Calculated properties

- orthorhombic In1 P1 Pd6 Sr2 (space group Pmmn, orthorhombic): r2SCAN n(P 3p) per atom summed over filled states 3.7, band center ε_3p − EF of occupied P states -4.56 eV
- tetragonal Al2 Rh5 Sn1 Y2 (space group P4/mbm, tetragonal): r2SCAN n(Y 4d) per atom summed over filled states 2.0, band center ε_4d − EF of occupied Y states -2.81 eV, n(Rh 4d) per atom summed over filled states 8.5, band center ε_4d − EF of occupied Rh states -2.62 eV, n(Al 3p) per atom summed over filled states 2.0, band center ε_3p − EF of occupied Al states -3.43 eV
- orthorhombic Ga1 Ir1 V1 (space group Cmcm, orthorhombic): r2SCAN n(Ga 4p) per atom summed over filled states 2.4, band center ε_4p − EF of occupied Ga states -4.20 eV
- tetragonal Na1 O4 Os1 Rb1 (space group I-4, tetragonal): r2SCAN n(Rb 4p) per atom summed over filled states 6.0, occupied Rb 4p band center relative to the valence band maximum -10.30 eV, n(Os 5d) per atom summed over filled states 5.1, occupied Os 5d band center relative to the valence band maximum -5.40 eV, n(O 2p) per atom summed over filled states 4.8, occupied O 2p band center relative to the valence band maximum -3.74 eV
- LaNbRh2Bi2 (space group Pmn21): r2SCAN n(La 5d) per atom summed over filled states 2.3, occupied La 5d band center relative to the valence band maximum -2.07 eV, n(La 4f) per atom summed over filled states 0.2, occupied La 4f band center relative to the valence band maximum -1.81 eV, n(Nb 4d) per atom summed over filled states 4.0, occupied Nb 4d band center relative to the valence band maximum -2.31 eV
- orthorhombic Fe1 Ir1 Ni1 Ti1 (space group Pmmm, orthorhombic): r2SCAN n(Ir 5d) per atom summed over filled states 8.1, band center ε_5d − EF of occupied Ir states -3.35 eV
- triclinic Mn2 O24 P6 Sn1 V3 (space group P1, triclinic): r2SCAN+U n(Mn 3d) per atom summed over filled states 5.1, occupied Mn 3d band center relative to the valence band maximum -3.34 eV, n(Sn 5s) per atom summed over filled states 0.6, occupied Sn 5s band center relative to the valence band maximum -10.26 eV, n(Sn 5p) per atom summed over filled states 0.9, occupied Sn 5p band center relative to the valence band maximum -7.71 eV
- monoclinic Bi2 F6 O2 (space group P21/c, monoclinic): r2SCAN n(Bi 6s) per atom summed over filled states 1.9, occupied Bi 6s band center relative to the valence band maximum -7.38 eV, n(Bi 6p) per atom summed over filled states 1.0, occupied Bi 6p band center relative to the valence band maximum -3.94 eV, n(O 2p) per atom summed over filled states 3.7, occupied O 2p band center relative to the valence band maximum -4.74 eV
- monoclinic Ge4 In1 Pd2 Y4 (space group C2/m, monoclinic): r2SCAN n(In 5p) per atom summed over filled states 2.1, band center ε_5p − EF of occupied In states -3.01 eV, n(Ge 4s) per atom summed over filled states 1.3, band center ε_4s − EF of occupied Ge states -8.88 eV, n(Ge 4p) per atom summed over filled states 3.0, band center ε_4p − EF of occupied Ge states -2.82 eV
- orthorhombic Ba1 Ni1 O5 Pr2 (space group Immm, orthorhombic): r2SCAN+U n(O 2p) per atom summed over filled states 5.0, occupied O 2p band center relative to the valence band maximum -2.07 eV
- tetragonal Ac2 S4 Sr1 (space group I-42d, tetragonal): r2SCAN+rVV10 n(Ac 6d) per atom summed over filled states 1.8, n(Ac 5f) per atom summed over filled states 0.5, occupied Ac 5f band center relative to the valence band maximum -2.61 eV, n(S 3p) per atom summed over filled states 4.8, occupied S 3p band center relative to the valence band maximum -1.59 eV
- VFe2Ni6 (space group C2/m): r2SCAN n(V 3d) per atom summed over filled states 4.0, band center ε_3d − EF of occupied V states -2.46 eV, n(Fe 3d) per atom summed over filled states 6.6, band center ε_3d − EF of occupied Fe states -3.34 eV, n(Ni 3d) per atom summed over filled states 8.8, band center ε_3d − EF of occupied Ni states -2.37 eV
- rhombohedral In4 Ni1 Pd2 Sr1 (space group R-3m, rhombohedral): r2SCAN n(In 5p) per atom summed over filled states 2.2, band center ε_5p − EF of occupied In states -3.02 eV
- orthorhombic Cu2 Ir1 Y6 (space group Immm, orthorhombic): r2SCAN n(Y 4d) per atom summed over filled states 2.1, band center ε_4d − EF of occupied Y states -1.57 eV, n(Ir 5d) per atom summed over filled states 8.1, band center ε_5d − EF of occupied Ir states -2.52 eV, n(Cu 3d) per atom summed over filled states 9.7, band center ε_3d − EF of occupied Cu states -3.40 eV
- tetragonal Ga2 La1 (space group I41/amd, tetragonal): r2SCAN n(La 5d) per atom summed over filled states 2.0, band center ε_5d − EF of occupied La states -1.68 eV, n(La 4f) per atom summed over filled states 0.1, band center ε_4f − EF of occupied La states -1.34 eV, n(Ga 4s) per atom summed over filled states 1.0, band center ε_4s − EF of occupied Ga states -6.51 eV
- orthorhombic F6 Hg1 Pb2 (space group Immm, orthorhombic): r2SCAN n(F 2p) per atom summed over filled states 5.6, occupied F 2p band center relative to the valence band maximum -2.65 eV
- Ca2Bi2O2S3 (space group C2/m): r2SCAN n(S 3p) per atom summed over filled states 4.9, occupied S 3p band center relative to the valence band maximum -2.19 eV
- cubic Se4 Tl3 V1 (space group I-43m, cubic): r2SCAN+rVV10 n(Tl 6s) per atom summed over filled states 1.8, occupied Tl 6s band center relative to the valence band maximum -3.96 eV, n(Tl 6p) per atom summed over filled states 1.0, n(V 3d) per atom summed over filled states 3.7, occupied V 3d band center relative to the valence band maximum -1.56 eV, n(Se 4p) per atom summed over filled states 4.4
- Cu2SiSe3 (space group Imm2): r2SCAN n(Cu 3d) per atom summed over filled states 9.8, band center ε_3d − EF of occupied Cu states -2.27 eV, n(Si 3p) per atom summed over filled states 2.3, n(Se 4p) per atom summed over filled states 4.6, band center ε_4p − EF of occupied Se states -4.37 eV
- triclinic Au1 Br6 Mn1 Na2 (space group P1, triclinic): r2SCAN+U+rVV10 n(Mn 3d) per atom summed over filled states 5.2, occupied Mn 3d band center relative to the valence band maximum -3.91 eV, n(Au 5d) per atom summed over filled states 9.6, occupied Au 5d band center relative to the valence band maximum -2.19 eV, n(Br 4p) per atom summed over filled states 5.5, occupied Br 4p band center relative to the valence band maximum -2.09 eV
- monoclinic Cu2 In2 O5 (space group P2/c, monoclinic): r2SCAN+U n(O 2p) per atom summed over filled states 5.0, occupied O 2p band center relative to the valence band maximum -2.99 eV
- AcGeMoO6 (space group P312): r2SCAN+U n(Ge 4p) per atom summed over filled states 0.9, occupied Ge 4p band center relative to the valence band maximum -5.73 eV, n(Mo 4d) per atom summed over filled states 3.4, occupied Mo 4d band center relative to the valence band maximum -4.64 eV, n(O 2p) per atom summed over filled states 4.8, occupied O 2p band center relative to the valence band maximum -3.63 eV
- rhombohedral Cl8 K3 Rb1 Tl4 (space group R-3m, rhombohedral): r2SCAN+rVV10 n(Tl 6p) per atom summed over filled states 0.7, n(Cl 3p) per atom summed over filled states 5.6, occupied Cl 3p band center relative to the valence band maximum -1.59 eV
- tetragonal Ca1 Ir1 N1 P1 (space group P4/nmm, tetragonal): r2SCAN n(Ir 5d) per atom summed over filled states 8.1, band center ε_5d − EF of occupied Ir states -4.23 eV, n(P 3p) per atom summed over filled states 2.9, band center ε_3p − EF of occupied P states -6.54 eV, n(N 2p) per atom summed over filled states 4.5, band center ε_2p − EF of occupied N states -4.05 eV